Calculated properties

Q: What does r2SCAN meta-GGA give for orthorhombic YbCoC2 in Amm2?
A: The N(E_F) including spin-orbit coupling is 0.57 per eV per atom.

Q: What does r²SCAN+U give for hexagonal Ba3Mn2ScO9 in P63/mmc (T = 300 K)?
A: The a-axis lattice thermal conductivity is 3.7 W/(m·K), the b-direction phonon thermal conductivity k_ph is 3.7 W/(m·K) and the lattice thermal conductivity κ_l in the c direction is 4.2 W/(m·K).

Q: What does DFT-LDA give for Ta_{Nb} in rhombohedral Zr2Nb3Fe in R-3m (1 of 12 replaced)?
A: The density of states within about 0.4 eV of the Fermi energy is 0.932 states/eV per atom.

Task: estimate the r2SCAN meta-GGA result for monoclinic BeAlH5 in C2/c.
Answer: band gap E_g neglecting spin-orbit coupling (r2SCAN) 4.22 eV

Task: estimate the HSE06 hybrid DFT result for rhombohedral CaMnF6 in R-3 (-4.5% strain along [0001], no Poisson relaxation).
Answer: lowest Γ-point phonon frequency excluding acoustic modes (imaginary reported as negative) 72.22 cm^-1

Q: What does r2SCAN meta-GGA give for monoclinic Ba3Pd4Al7 in C2/m?
A: The Ba 5d PDOS at E_F (states/eV/Ba atom) is 0.64, the Pd 4d PDOS at E_F (states/eV/Pd atom) is 0.19 and the Al 3p PDOS at E_F (states/eV/Al atom) is 0.46.

Task: estimate the r2SCAN meta-GGA result for orthorhombic Na2PdSe2 in Cmc21 (remark: signs depend on the cell's orientation).
Answer: ionic Pockels tensor component r51^ion -0.64 pm/V, ionic Pockels tensor component r33^ion 2.97 pm/V, ionic Pockels tensor component r13^ion 0.21 pm/V, ionic Pockels tensor component r42^ion 0.15 pm/V and ionic Pockels tensor component r23^ion -1.16 pm/V

Q: What does r2SCAN meta-GGA give for Nb8In in I4/mmm?
A: The elastic stiffness constant C33 is 239.6 GPa, the elastic stiffness constant C44 is 48.21 GPa, the Poisson's ratio (Hill) is 0.394, the v_L (polycrystal) is 4.982 km s⁻¹, the shear sound speed (polycrystalline) is 2.088 km s⁻¹ and the elastic Debye temperature θ_D is 266.0 K.

Task: estimate the r²SCAN+rVV10 result for tetragonal ordered CuIn0.5Ga0.5Te2 in I-42m.
Answer: percentage change in lattice constant a for a volume change of 1% 0.34 and percent c-axis strain at 1% volumetric strain 0.33

Q: What does r2SCAN meta-GGA give for rhombohedral BaRhCuZn in R3m?
A: The interband contribution to ε_2 at 3 eV is 7.2 and the interband contribution to ε_2 at 5 eV is 3.0.

Task: estimate the r2SCAN meta-GGA result for orthorhombic CaEuAu2Ge2 in Imm2.
Answer: Au–Ge nearest-neighbor distance 2.66 Å, Ca–Ge nearest-neighbor distance 3.08 Å and Eu–Au nearest-neighbor distance 3.10 Å

Task: estimate the r2SCAN meta-GGA result for orthorhombic GdNiAl2 in Cmcm.
Answer: unsigned quadrupole coupling constant (QCC) of Ni 9.47 MHz, highest pure quadrupole resonance frequency of nickel 5.43 MHz, V_zz(Al) 2.15 ×10²¹ V/m², asymmetry parameter η of the Al EFG tensor 0.16, unsigned quadrupole coupling constant (QCC) of Al 7.64 MHz and highest pure quadrupole resonance frequency of aluminum 2.28 MHz

Q: What does r2SCAN meta-GGA give for cubic Dy3Ni6Al2 in Im-3m?
A: The shear modulus of elasticity is 56.3 GPa, the elastic modulus is 144 GPa, the Poisson ratio is 0.28, the mass per unit volume is 8.56 g/cm³, the bulk modulus B is 110 GPa and the elastic anisotropy (universal index) is 0.37.

Task: estimate the r²SCAN+rVV10+SOC result for tetragonal Mg3IrAu2 in P4/mmm.
Answer: density of states within about 0.2 eV of the Fermi energy 0.294 states/eV per atom

Task: estimate the r2SCAN meta-GGA result for orthorhombic Al5As3S3 in Pmm2 (T = 600 K).
Answer: a-axis lattice thermal conductivity 14 W/(m·K), b-direction phonon thermal conductivity k_ph 5.5 W/(m·K) and lattice thermal conductivity κ_l in the c direction 8.4 W/(m·K)

Task: estimate the r2SCAN meta-GGA result for orthorhombic Pt2TiGa in Pmmn.
Answer: Pt 5d PDOS at E_F (states/eV/Pt atom) 0.31, Ti 3d PDOS at E_F (states/eV/Ti atom) 1.26, Ga 4s PDOS at E_F (states/eV/Ga atom) 0.043 and Ga 4p PDOS at E_F (states/eV/Ga atom) 0.33

Task: estimate the r2SCAN meta-GGA result for rhombohedral ordered In0.5Ga0.5As in R-3m.
Answer: E_f -0.24 eV per atom

Q: What does r²SCAN with spin–orbit coupling give for holes in In3GaO6 in Cmc21 (remark: The undoped crystal's own electrons and holes change the coefficient by 10 μV/K or more up to 10¹⁸ per cm³ at 900 K, and the second set's often at heavier doping and lower temperature too. Those values hang on the gap, and on giving electrons and holes the same relaxation time. r2SCAN usually makes a gap too narrow. HSE06 gives these bands a gap of 2.24 eV)?
A: The maximum power factor divided by relaxation time at 300 K is 15 ×10¹⁰ W/(m K² s), the maximum power factor divided by relaxation time at 600 K is 23 ×10¹⁰ W/(m K² s) and the maximum power factor divided by relaxation time at 900 K is 32 ×10¹⁰ W/(m K² s).

Q: What does r2SCAN meta-GGA give for hexagonal Ca3AgGa3Si2 in P-62m?
A: The interband contribution to ε_2 at 0.5 eV is 8.1, the interband contribution to ε_2 at 0.75 eV is 12, the interband contribution to ε_2 at 1 eV is 26, the interband contribution to ε_2 at 1.25 eV is 42, the interband contribution to ε_2 at 1.5 eV is 29 and the interband contribution to ε_2 at 2 eV is 36.

Q: What does r2SCAN meta-GGA give for tetragonal Fr2RaAm2O7 in I4/mmm?
A: The Am spin moment magnitude (with SOC) is 3.60 μB.

Q: What does r2SCAN meta-GGA give for tetragonal CaMg5Ta2O2N6 in P4bm (remark: without LO-TO splitting)?
A: The highest optical phonon frequency at Γ is 788 cm^-1.

Q: What does HSE06 hybrid DFT give for orthorhombic Li2VBr2Cl2 in Cmmm?
A: The max abs(m) in V atomic spheres is 2.51 μB.

Task: estimate the r2SCAN meta-GGA result for hexagonal ScTi3Ga3 in P63/m.
Answer: reflectance at a wavelength of 450 nm 55 %, reflectance at a wavelength of 550 nm 52 %, reflectance at a wavelength of 633 nm 53 % and reflectance at a wavelength of 650 nm 53 %

Task: estimate the DD-RSH-CAM result for Al_{i} in zinc blende indium phosphide.
Answer: emission FWHM at 300 K for hole capture in charge state +2 0.23 eV